K2Cd(CO3)2 (R-3m, no. 166); r2SCAN; EFG Vzz (K) 2.23 ×10²¹ V/m²; ηQ(K) 0.00; K quadrupolar coupling magnitude 3.25 MHz; highest-frequency K NQR line 1.63 MHz; EFG Vzz (Cd) 0.69 ×10²¹ V/m²; ηQ(Cd) 0.00
Y8PtAs3Te4 (R-3m, no. 166); r2SCAN+rVV10; EFG Vzz (As) -1.18 ×10²¹ V/m²; ηQ(As) 0.35; As quadrupolar coupling magnitude 8.87 MHz; highest-frequency As NQR line 4.52 MHz
Ta2Nb5Au (I4/mmm, no. 139); r2SCAN; EFG Vzz (Ta) 30.4 ×10²¹ V/m²; ηQ(Ta) 0.03; Ta quadrupolar coupling magnitude 2331 MHz; highest-frequency Ta NQR line 499 MHz
CaIrZn (Imma, no. 74); r2SCAN; EFG Vzz (Ca) -1.15 ×10²¹ V/m²; ηQ(Ca) 0.72; Ca quadrupolar coupling magnitude 1.14 MHz; highest-frequency Ca NQR line 0.230 MHz; EFG Vzz (Zn) 9.18 ×10²¹ V/m²; ηQ(Zn) 0.99
Li4PtRhO6 (C2, no. 5); r2SCAN; EFG Vzz (Rh) -18.1 ×10²¹ V/m²; ηQ(Rh) 0.02
TlPb2MnCl8 (P2/m, no. 10); r2SCAN+U+rVV10; EFG Vzz (Tl) 9.12 ×10²¹ V/m²; ηQ(Tl) 0.25; EFG Vzz (Pb) -3.71 ×10²¹ V/m²; ηQ(Pb) 0.62; EFG Vzz (Mn) -0.83 ×10²¹ V/m²; ηQ(Mn) 0.85
K3La2AcSe6 (C2/m, no. 12); r2SCAN+rVV10; EFG Vzz (La) 3.55 ×10²¹ V/m²; ηQ(La) 0.02; La quadrupolar coupling magnitude 17.7 MHz; highest-frequency La NQR line 3.79 MHz; EFG Vzz (Ac) 11.4 ×10²¹ V/m²; ηQ(Ac) 0.02
NbPdPtAl (P4mm, no. 99); r2SCAN; EFG Vzz (Nb) -1.46 ×10²¹ V/m²; ηQ(Nb) 0.00; Nb quadrupolar coupling magnitude 11.3 MHz; highest-frequency Nb NQR line 1.89 MHz; EFG Vzz (Pd) 2.51 ×10²¹ V/m²; ηQ(Pd) 0.00
RbLaSe2 (R-3m); r2SCAN+rVV10; EFG Vzz (Rb) -3.72 ×10²¹ V/m²; ηQ(Rb) 0.00; Rb quadrupolar coupling magnitude 12.0 MHz; highest-frequency Rb NQR line 6.01 MHz; EFG Vzz (La) 4.36 ×10²¹ V/m²; ηQ(La) 0.00
CoBe4Ga (F-43m, no. 216); r2SCAN; EFG Vzz (Co) 0.00 ×10²¹ V/m²; EFG Vzz (Be) -0.24 ×10²¹ V/m²; ηQ(Be) 0.00; Be quadrupolar coupling magnitude 0.302 MHz; highest-frequency Be NQR line 0.151 MHz; EFG Vzz (Ga) 0.00 ×10²¹ V/m²
AgMnSeF2 (P4/mmm, no. 123); r2SCAN; EFG Vzz (Ag) 7.60 ×10²¹ V/m²; ηQ(Ag) 0.00; EFG Vzz (Mn) 5.05 ×10²¹ V/m²; ηQ(Mn) 0.00; Mn quadrupolar coupling magnitude 40.3 MHz; highest-frequency Mn NQR line 12.1 MHz
SrSbO2I (Cmcm, no. 63); r2SCAN; EFG Vzz (Sr) 2.51 ×10²¹ V/m²; ηQ(Sr) 0.60; Sr quadrupolar coupling magnitude 18.5 MHz; highest-frequency Sr NQR line 3.00 MHz; EFG Vzz (Sb) -25.7 ×10²¹ V/m²; ηQ(Sb) 0.25
Ba2CoNbO6 (I4/mmm, no. 139); r2SCAN+U; EFG Vzz (Ba) -0.86 ×10²¹ V/m²; ηQ(Ba) 0.01; Ba quadrupolar coupling magnitude 4.88 MHz; highest-frequency Ba NQR line 2.44 MHz; EFG Vzz (Co) 11.4 ×10²¹ V/m²; ηQ(Co) 0.00
Ca8PdAu2 (C2/m, no. 12); r2SCAN; EFG Vzz (Pd) 5.66 ×10²¹ V/m²; ηQ(Pd) 0.92; Pd quadrupolar coupling magnitude 90.3 MHz; highest-frequency Pd NQR line 24.2 MHz
MgTi2O5 (magnesium dititanate) (Cmc2_1, no. 36); r2SCAN; EFG Vzz (Mg) -1.63 ×10²¹ V/m²; ηQ(Mg) 0.97; Mg quadrupolar coupling magnitude 7.82 MHz; highest-frequency Mg NQR line 2.08 MHz
perovskite CaZrS3 (Pnma); r2SCAN; EFG Vzz (Ca) -1.89 ×10²¹ V/m²; ηQ(Ca) 0.65; Ca quadrupolar coupling magnitude 1.86 MHz; highest-frequency Ca NQR line 0.381 MHz; EFG Vzz (Zr) 1.88 ×10²¹ V/m²; ηQ(Zr) 0.77
NbW4Mo3 (Pmmm, no. 47); r2SCAN; EFG Vzz (Nb) -1.47 ×10²¹ V/m²; ηQ(Nb) 0.33; Nb quadrupolar coupling magnitude 11.4 MHz; highest-frequency Nb NQR line 1.88 MHz
Ru2ZrAl (P4/mmm, no. 123); r2SCAN; EFG Vzz (Ru) -6.78 ×10²¹ V/m²; ηQ(Ru) 0.22; Ru quadrupolar coupling magnitude 75.4 MHz; highest-frequency Ru NQR line 22.4 MHz; EFG Vzz (Zr) 2.47 ×10²¹ V/m²; ηQ(Zr) 0.00
KSr3Br7 (Cmcm, no. 63); r2SCAN+rVV10; EFG Vzz (K) 2.70 ×10²¹ V/m²; ηQ(K) 0.37; K quadrupolar coupling magnitude 3.93 MHz; highest-frequency K NQR line 2.01 MHz
Rb2Li2TiSe4 (P42/mcm); r2SCAN+rVV10; EFG Vzz (Se) 2.08 ×10²¹ V/m²; ηQ(Se) 0.60
Hf3GeC2 (P6_3/mmc, no. 194); r2SCAN; EFG Vzz (Ge) -19.9 ×10²¹ V/m²; ηQ(Ge) 0.00; Ge quadrupolar coupling magnitude 94.4 MHz; highest-frequency Ge NQR line 15.7 MHz; EFG Vzz (C) 0.33 ×10²¹ V/m²; ηQ(C) 0.00
GdCoAl5 (P4/mmm, no. 123); r2SCAN; EFG Vzz (Gd) -0.34 ×10²¹ V/m²; ηQ(Gd) 0.93; Gd quadrupolar coupling magnitude 10.3 MHz; highest-frequency Gd NQR line 5.87 MHz
CoSn3 (P2_1/m, no. 11); r2SCAN; EFG Vzz (Co) -3.10 ×10²¹ V/m²; ηQ(Co) 0.57; Co quadrupolar coupling magnitude 31.5 MHz; highest-frequency Co NQR line 6.52 MHz
AlRuO4 (P2_1/c, no. 14); r2SCAN; EFG Vzz (Al) -0.33 ×10²¹ V/m²; ηQ(Al) 0.32; Al quadrupolar coupling magnitude 1.17 MHz; highest-frequency Al NQR line 0.345 MHz; EFG Vzz (Ru) -5.69 ×10²¹ V/m²; ηQ(Ru) 0.98